chalcopyrite CdSnP$_2$ [I$\bar{4}$2d, #122]
functional: r2SCAN0
remark: of the electrons alone, at long wavelengths
index of refraction (n): 2.99
birefringence Δn: 0.0307
experiment: refractive index 3.1 (chalcopyrite, at 1600 nm)

orthorhombic LaGaO3 [Pnma]
functional: DFT-PBEsol
remark: of the electrons alone, at long wavelengths
index of refraction (n): 2.25
birefringence Δn: 0.0336

NiWO$_4$ [P$\bar{1}$, #2]
functional: HSE06, on the structure from r2SCAN+U, of the electrons alone, at long wavelengths
index of refraction (n): 2.074
birefringence Δn: 0.149

alpha-Li$_3$BO$_3$, on the r2SCAN+D4 structure
functional: DFT (r2SCAN)
remark: of the electrons alone, at long wavelengths
index of refraction (n): 1.59
birefringence Δn: 0.0674

SrMgZnN$_2$ [P3m1, #156]
functional: r2SCAN, of the electrons alone, at long wavelengths
index of refraction (n): 2.514
birefringence Δn: 0.036

Ba$_{35}$ZnO$_{36}$ [P3m1, #156]
functional: r2SCAN0, of the electrons alone, at long wavelengths
index of refraction (n): 1.925
birefringence Δn: 0.027